First-principles data

Task: estimate the DFT (PBE) result for Sr2YTaO6 [P21/c].
Answer: unit cell volume (20 atoms) 287.2 Å³

Q: What does MACE-MPA-0 (machine-learned potential) give for HfNi2Ru4Zn [Amm2]?
A: The unit cell volume is 225.2 Å³ and the number of atoms in the cell is 16.

Q: What does r2SCAN+rVV10 give for Cu3I2Cl [P-3m1]?
A: The cell volume V is 284.9 Å³, the number of formula units Z is 2 and the volume per atom is 23.74 Å³.

Q: What does r2SCAN+rVV10 give for α-UO3 [P-3m1]?
A: The volume of the unit cell (Z = 1) is 50.68 Å³.

Q: What does r2SCAN+D3(BJ) give for inverse perovskite Ba3PbO?
A: The unit cell volume is 162.8 Å³ and the number of atoms in the cell is 5.

Task: estimate the r2SCAN meta-GGA result for PbO2 [P2/m].
Answer: volume of the unit cell 424.2 Å³ and number of atoms in the cell 27

Task: estimate the DFT-LDA result for NaAl2NbO6 [P4mm] (remark: doubtful: it relaxed to a cell whose proportions differ from the given one's by over 8%).
Answer: unit-cell volume 117.3 Å³, number of formula units Z 1 and volume per atom 11.73 Å³

Task: estimate the r2SCAN+SOC result for Zr3Pt2AuAl3 [P-62m].
Answer: cell volume (9 atoms) 161.8 Å³

Q: What does HISS+SOC give for Sr4Pt2Pd [R-3m]?
A: The unit-cell volume (hexagonal axes, Z = 3) is 604.7 Å³.

Task: estimate the HSE06 hybrid DFT result for Hf6Sn2As [P-62m].
Answer: cell volume V 189.1 Å³ and number of formula units Z 1

Task: estimate the HSE06 hybrid DFT result for Lu2MgAl4HfO12 [Pm].
Answer: volume of the conventional unit cell (20 atoms) 192.2 Å³

Task: estimate the r2SCAN meta-GGA result for Ni2Pd6Te [C2/m].
Answer: conventional cell volume 268.2 Å³ and number of formula units Z 2

Task: estimate the HSE06 hybrid DFT result for CaCdO2 [I41/amd].
Answer: unit cell volume (Z = 4) 213.6 Å³ and volume per atom 13.35 Å³

Q: What does MACE-MPA-0+D3(BJ) (machine-learned potential) give for Ga5AlSb4As2 [C2]?
A: The cell volume V (Z = 2) is 637.6 Å³ and the volume per atom is 26.57 Å³.

Q: What does MACE-MPA-0 (machine-learned potential) give for ScAlN2 [Pna21]?
A: The conventional cell volume (16 atoms) is 198.0 Å³.

Task: estimate the r2SCAN+D3(BJ)+SOC result for Mg5YAg6 [P2/m].
Answer: cell volume 224.2 Å³ and number of atoms in the cell 12

Task: estimate the r2SCAN meta-GGA result for Y4Ni2ZnSn [I4/mcm].
Answer: volume of the unit cell 754.2 Å³ and number of formula units Z 4

Task: estimate the r2SCAN meta-GGA result for BaLa2Cu6 [P6/mmm].
Answer: unit-cell volume 195.7 Å³ and number of formula units Z 1

Task: estimate the r2SCAN meta-GGA result for FeZn2InN [P4/mmm] (remark: not the ground state; doubtful: the cell isn't fully relaxed).
Answer: volume of the unit cell 72.34 Å³, number of formula units Z 1 and volume per atom 14.47 Å³

Q: What does r2SCAN meta-GGA give for TlBi2NpO8 [C2/m]?
A: The volume of the unit cell is 383.8 Å³ and the number of atoms in the cell is 24.

Q: What does r2SCAN+rVV10 give for C10H8CoN14 [C2/c]?
A: The unit-cell volume is 1474 Å³, the number of atoms in the cell is 132 and the volume per atom is 11.17 Å³.

Q: What does DFT (PBEsol) give for Co [Pm-3n]?
A: The unit cell volume (8 atoms) is 85.02 Å³.

Q: What does MACE-MPA-0 (machine-learned potential) give for TiCo2Ni [P4/mmm]?
A: The conventional cell volume (4 atoms) is 47.04 Å³ and the volume per atom is 11.76 Å³.

Q: What does r2SCAN+U give for MgMnSi2O6 [C2]?
A: The cell volume V (Z = 4) is 428.4 Å³.